Formula; Space group; Method; Debye temperature from elastic constants [K]
SrAgIn; Imm2; HSE; 197.0